- Ga4Sb3N (space group P-43m): DFT (PBEsol) unit cell volume 186.4 Å³, number of atoms in the cell 8
- Tb2SeS (space group R3m): r2SCAN meta-GGA unit cell volume (hexagonal axes, 12 atoms) 274.1 Å³
- Ca2CuO3 (space group Immm): r2SCAN meta-GGA unit cell volume (Z = 2) 148.8 Å³, volume per atom 12.40 Å³
- Zn2HgTe3 (space group Imm2): PET-OMat-S (machine-learned potential) conventional cell volume (Z = 2) 381.3 Å³
- SOD-magnesium oxide: DFT-LDA conventional cell volume (Z = 6) 171.3 Å³
- zincblende gallium antimonide (space group F-43m): r2SCAN+D3 unit-cell volume (Z = 4) 227.0 Å³
- La3Cu2Li4 (space group C2/m): HSE12 cell volume (18 atoms) 453.5 Å³
- Rb2SrMnF6 (space group Fm-3m): r2SCAN+U unit-cell volume (40 atoms) 715.2 Å³
- Ta2Ti2Cu3 (space group P3m1): DFT (PBEsol) unit cell volume (7 atoms) 100.8 Å³
- AgBiCr2O8 (space group I-4): PET-MAD-S 1.6 (machine-learned potential) volume of the unit cell 299.6 Å³, number of formula units Z 2
- NbVN2 (space group P3m1): DFT (PBE) cell volume 47.83 Å³, number of formula units Z 1
- Mg4CuAg3Al4 (space group P2/m): SevenNet-0 (machine-learned potential) unit cell volume (12 atoms) 215.2 Å³, volume per atom 17.93 Å³
- LiAlO2 (space group R-3m): PBEsol+U+D3 unit cell volume (hexagonal axes) 116.7 Å³, number of formula units Z 3
- ZrHf2TiN4 (space group Cm): MACE-MPA-0 (machine-learned potential) cell volume 181.6 Å³, number of formula units Z 2
- scandium oxychloride (ScOCl) (space group Pmmn): r2SCAN+rVV10 unit-cell volume 110.4 Å³, number of formula units Z 2
- Zn4AlGa3O10 (space group Fmm2): MACE-MPA-0 (machine-learned potential) unit cell volume 792.9 Å³, number of formula units Z 4
- LiScTe2 (space group P3m1): TM conventional cell volume 110.4 Å³, number of formula units Z 1
- fluorite-type barium bromide: DFT (PBEsol) volume of the conventional unit cell 441.0 Å³, number of formula units Z 4
- Mg2LaTaO6 (space group R-3): CAM-B3LYP cell volume (hexagonal axes, 30 atoms) 385.4 Å³
- Sc2SeTe2 (space group R-3m): vdW-DF-cx volume of the unit cell (hexagonal axes) 405.6 Å³, number of formula units Z 3
- BaAuSn (space group Cmcm): DFT (PBEsol) unit cell volume 369.6 Å³, number of atoms in the cell 12
- KRb3Li2Bi2 (space group Pm): HISS cell volume V (8 atoms) 324.3 Å³
- CoO(OH) (space group R3m): r2SCAN+U+rVV10 unit cell volume (hexagonal axes, Z = 3) 91.32 Å³, volume per atom 7.610 Å³
- MgCd3SeTe3 (space group Pmm2): optPBE-vdW volume of the conventional unit cell 273.3 Å³, number of atoms in the cell 8
- LaMgAuP2 (space group P3m1): r2SCAN meta-GGA cell volume V 108.9 Å³, number of formula units Z 1
- SrCa4La3 (space group Im-3m): DFT (PBE) cell volume V (Z = 2) 644.3 Å³
- COSe (space group R3m): r2SCAN+D3(BJ) unit cell volume (hexagonal axes, 9 atoms) 207.4 Å³
- TiPSe (space group Immm): DFT (PBEsol) unit cell volume (12 atoms) 192.5 Å³
- Hf3TaP (space group Pm-3m): r2SCAN meta-GGA unit cell volume (5 atoms) 108.0 Å³
- MgGe2ZrO5 (space group P3m1): rVV10 unit-cell volume 138.5 Å³, number of formula units Z 1
- Ca2Pd2Cd (space group Immm): r2SCAN meta-GGA unit cell volume (10 atoms) 226.4 Å³
- TiTeCl3F5 (space group Cm): r2SCAN+D3 unit-cell volume 361.4 Å³, number of atoms in the cell 20